* ScZr4 (space group Imma): r²SCAN E_f 0.03 eV per atom
* CuAuSe2S2 (space group No. 11): r²SCAN E_f -0.10 eV per atom
* Ag2RhGa (space group No. 123): r²SCAN reflectance dip wavelength 400 nm, reflectance at the dip 44 %
* KLaSe2 (space group No. 166): r2SCAN+rVV10 Vzz(K) -0.87 ×10²¹ V/m², asymmetry parameter of the electric field gradient at K 0.00, unsigned quadrupole coupling constant (QCC) of K 1.27 MHz, position of the highest-frequency peak in the potassium NQR spectrum 0.633 MHz, Vzz(La) 3.98 ×10²¹ V/m², asymmetry parameter of the electric field gradient at La 0.00
* Mg5Pd2Au (space group No. 55): r²SCAN interband imaginary permittivity ε″ at 0.5 eV 140, interband imaginary permittivity ε″ at 0.75 eV 64, interband imaginary permittivity ε″ at 1 eV 33, interband imaginary permittivity ε″ at 1.25 eV 20, interband imaginary permittivity ε″ at 1.5 eV 15, interband imaginary permittivity ε″ at 2 eV 11
* PbZrO4 (space group No. 109), at T = 300 K: r²SCAN κph 10 W m⁻¹ K⁻¹, κ_lat without phonon-isotope scattering 10 W m⁻¹ K⁻¹, lattice thermal conductivity including grain-boundary scattering (100 nm grains) 6.6 W m⁻¹ K⁻¹, lattice thermal diffusivity 4.1 mm²/s, heat capacity at constant volume (Cv) 2.47 MJ/(m³ K), heat-capacity-weighted mean anharmonic linewidth relative to frequency (%) 2.1
* Sc4Mg (space group I4/m): r²SCAN local magnetic moment on Sc 0.50 μB, local magnetic moment on Mg 0.07 μB
* film of amorphous Sc0.9Ti0.1O1.55 on GaN: r2SCAN with hybrid band edges (remark: a learned potential made the glass; this method failed a lab check: barrier for electrons) conduction band offset (Sc0.9Ti0.1O1.55 minus GaN) 1.661 eV
* Ti2CSi MAX phase: AM05 density of states within about 0.4 eV of the Fermi energy 0.376 states/eV per atom
* Mn2IrSi (space group No. 216): r²SCAN real dielectric function ε1(633 nm) 8.3, imaginary permittivity ε″ at 633 nm 17
* C6H18Cl4MnN2 (space group P21/c): r2SCAN+rVV10 E_f -0.49 eV per atom
* C13H15ClN4O3 (space group No. 1): r2SCAN+rVV10 shifted to the HSE06 gap principal refractive index at 589 nm (21° from a) 1.53, principal index of refraction at λ = 589 nm with vibration direction 35° from c 1.77, RI at 589 nm (vibration direction 49° from b) 1.78
* BaPb3Ti2Nb2O12 (space group No. 107): MACE-MPA-0 (machine-learned potential) aggregate shear-wave velocity VS 2.639 km/s, Debye temperature ΘD from the average sound velocity 365.2 K
* HgZn5Se2Te4 (space group No. 156): MVS electron effective mass 0.19 m_e
* Ba2Ir3PtSb4 (space group No. 115): r²SCAN density of states at the Fermi level with spin-orbit coupling 0.53 per eV per atom
* Sr2CaSe3 (space group No. 71), at T = 300 K: r2SCAN+rVV10 phonon frequency at which cumulative κ_lat reaches 50% of the total 67 1/cm, phonon frequency at which cumulative κ_lat reaches 90% of the total 120 1/cm
* Ti2Zn3Ga3 (space group No. 47): r²SCAN interband imaginary permittivity ε″ at 0.5 eV 10, interband imaginary permittivity ε″ at 0.75 eV 10, interband imaginary permittivity ε″ at 1 eV 12, interband imaginary permittivity ε″ at 1.25 eV 15, interband imaginary permittivity ε″ at 1.5 eV 18, interband imaginary permittivity ε″ at 2 eV 21
* NbRu2In (space group No. 225): PBEsol (remark: doubtful) electron-phonon coupling constant λ 0.065, mean free path le of conduction electrons at 300 K 34.10 nm
* Mg2SnSiP4 (space group I-4): r²SCAN average phonon frequency of the Mg atoms 246 1/cm, average phonon frequency of the Sn atoms 136 1/cm, average phonon frequency of the Si atoms 348 1/cm, average phonon frequency of the P atoms 283 1/cm
* C12H11CdCl2N5O3 (space group No. 2): r2SCAN+rVV10 energy above the convex hull 327 meV atom⁻¹, cohesive energy 4.75 eV per atom, density ρ 2.06 g/cm3
* ordered W0.875Mo0.125(321) surface (space group No. 229): r²SCAN specific surface energy 3.73 J m-2
* ZrNiRuGa (space group No. 216): r²SCAN Zr-4d N(EF) per eV per Zr atom 0.49, Ni-3d N(EF) per eV per Ni atom 0.77, Ru-4d N(EF) per eV per Ru atom 0.57, Ga-4s N(EF) per eV per Ga atom 0.020, Ga-4p N(EF) per eV per Ga atom 0.29
* Ti2Mo2C3 (space group No. 12): r²SCAN E_f -0.53 eV per atom
* θ-aluminium oxide, migration of the sodium interstitial, +1 charge state: r²SCAN Em along [0 1 0] 0.37 eV, activation barrier for migration along the (1 0 0) plane (upper bound) 2.03 eV, 3D migration energy Em (upper bound) 2.29 eV
* Ce3Pt3Bi4 (space group No. 220): r2SCAN+rVV10 density of states at the Fermi level with spin-orbit coupling 1.03 per eV per atom
* IrSiS (space group No. 14): r²SCAN average on-site IFC (Ir) 330 N/m, average on-site IFC (Si) 256 N/m, average on-site IFC (S) 195 N/m
* La3Y13O24 (space group P1): r²SCAN (remark: signs depend on the cell's orientation) d11 coefficient 0.5 pC/N, d12 coefficient -0.3 pC/N, d13 coefficient 0.0 pC/N, d14 coefficient -0.4 pC/N, d15 coefficient -0.3 pC/N, d16 coefficient 0.3 pC/N
* keutschite (AgCu2AsS4): r²SCAN mean net atomic charge of Ag from Bader analysis 0.45 e, mean net atomic charge of Cu from Bader analysis 0.57 e, mean net atomic charge of As from Bader analysis 1.05 e, mean net atomic charge of S from Bader analysis -0.66 e
* NaAtBr2 (space group No. 166): r2SCAN+rVV10 volume per atom 36.3 Å^3/atom
* C70Si19H11 glass (2.460 g/cm3): r2SCAN+rVV10 (remark: a learned potential made the glass; this method failed its lab check; its conductivities tend to be low) Allen–Feldman κ at 100 K 0.415 W m⁻¹ K⁻¹, Allen–Feldman κ at 150 K 0.672 W m⁻¹ K⁻¹, Allen–Feldman κ at 200 K 0.879 W m⁻¹ K⁻¹, Allen–Feldman κ at 250 K 1.04 W m⁻¹ K⁻¹, Allen–Feldman κ at 400 K 1.34 W m⁻¹ K⁻¹, Allen–Feldman κ at 500 K 1.44 W m⁻¹ K⁻¹
* PN4H8I (space group No. 125): r2SCAN+rVV10 energy above the convex hull 11 meV atom⁻¹, cohesive energy 3.53 eV per atom, density ρ 2.20 g/cm3, ΔEf with SOC -0.462 eV per atom
* HgCd2O3 (space group Imm2): r²SCAN nearest-neighbour bond length d(Cd–O) 2.19 angstrom, nearest-neighbour bond length d(Hg–O) 2.26 angstrom